Computed values

Formula; Symmetry; Case; Functional; Remark; Result
monoclinic HfO2; P21/c; interstitial F; r2SCAN; "F_i(+1) can rearrange into a lower defect; the host may rearrange around F_i(0); F_i can rearrange into a lower defect"; (0/+) thermodynamic transition level above the valence band edge -0.06 eV
Ag2HfF6; P-62m, No. 189; F vacancy, on the 3g position, fractional coordinates 0.66, 0, 0.5; HSE06; -; "(-/+) thermodynamic transition level above the valence band edge 3.75 eV; (-/+) thermodynamic transition level below the conduction band edge 0.81 eV"
wurtzite InAs; -; As vacancy; DD-RSH-CAM; -; "(0/+) thermodynamic transition level above the valence band edge 0.56 eV; (0/+) thermodynamic transition level below the conduction band edge 0.00 eV"
Mg6ZrO8; Fm-3m, No. 225; Li dopant on a Mg site; DD-RSH-CAM; "further charges may be stable; The perfect crystal gains by a distortion that a defect or a carrier set off in another calculation, so it is probably unstable at 0 K, and these numbers are for the undistorted form"; "(0/+) thermodynamic transition level above the valence band edge 1.49 eV; (0/+) thermodynamic transition level below the conduction band edge 6.64 eV; (-/0) thermodynamic transition level above the valence band edge 1.95 eV; (-/0) thermodynamic transition level below the conduction band edge 6.17 eV"